## Ca3Cd2Cu2As4 (P-3m1, No. 164), biaxially strained by -2.25% in the (11-20) plane
r²SCAN results
strain normal to the (11-20) plane: 1.266 %

## Sc4Ni3Pt (R-3m)
r²SCAN results
wavelength (dip in reflectance): 490 nm
reflectance (dip in reflectance): 32 %

## NbSe2Br2 (C2/m, No. 12)
r2SCAN + spin-orbit coupling results
remark: The undoped crystal's own electrons and holes change the coefficient by 10 μV/K or more up to 10¹⁹ per cm³ at 900 K, and the second set's often at heavier doping and lower temperature too. Those values, of which some even have their sign reversed, hang on the gap, and on giving electrons and holes the same relaxation time. r2SCAN usually makes a gap too narrow. HSE06 gives these bands a gap of 1.73 eV
undoped conductivity over relaxation time (best conducting, 600 K): 0.0015 ×10¹⁸ per Ω m s
undoped conductivity over relaxation time (best conducting, 900 K): 0.074 ×10¹⁸ per Ω m s
undoped conductivity over relaxation time (second, 600 K): 0.00059 ×10¹⁸ per Ω m s
undoped conductivity over relaxation time (second, 900 K): 0.025 ×10¹⁸ per Ω m s
undoped conductivity over relaxation time (third, 600 K): 0.00020 ×10¹⁸ per Ω m s
undoped conductivity over relaxation time (third, 900 K): 0.0095 ×10¹⁸ per Ω m s

## NbBe3 (R-3m, No. 166)
r²SCAN results
mean Bader basin volume (Nb): 16.0 Å³
mean Bader basin volume (Be): 8.7 Å³

## InGa3AsBi3 (Amm2, No. 38), at the lattice parameters of InGa3AsSb3
r²SCAN results
shear modulus (Hill average): 24.01 GPa
Young's modulus (Hill average): 64.13 GPa
Poisson's ratio (Hill average): 0.335
longitudinal speed of sound in a polycrystal: 3.619 km/s
transverse speed of sound in a polycrystal: 1.801 km/s
elastic Debye temperature: 196.4 K

## MgAu8Ga2 (P-1, No. 2)
r²SCAN results
bulk modulus: 120 GPa

## Ti3Pd12Zn (P4/mmm, No. 123)
r²SCAN results
interband ε2 (0.5 eV): 34
interband ε2 (0.75 eV): 16
interband ε2 (1 eV): 25
interband ε2 (1.25 eV): 38
interband ε2 (1.5 eV): 50
interband ε2 (2 eV): 43

## CaZrSn2O7 (C2, No. 5)
rigid-ion Morse (force field) results
lowest optical phonon at the zone centre (negative if imaginary): 38.00 cm⁻¹

## Zn2TeSe (I-42d)
r2SCAN+rVV10 and r2SCAN results
remark: signs depend on the cell's orientation
piezoelectric stress coefficient (e14): 0.02 C/m²
piezoelectric stress coefficient (e36): 0.02 C/m²

## NOBr (Pnma, No. 62)
HSE06+D3(BJ) results
formation energy: 0.08 eV per atom

## ordered Na0.5Li1.5SrTe2 (Cm, No. 8)
WC+SOC results
calculated band gap: 2.15 eV

## C14H14MnN2O5S2 (C2/c, No. 15)
r2SCAN+rVV10 results
quadrupole coupling size (Mn): 20.6 MHz
highest NQR line (Mn): 6.16 MHz
field gradient Vzz (S): -21.8 ×10²¹ V/m²
field gradient's asymmetry (S): 0.85
quadrupole coupling size (S): 36.6 MHz
highest NQR line (S): 20.4 MHz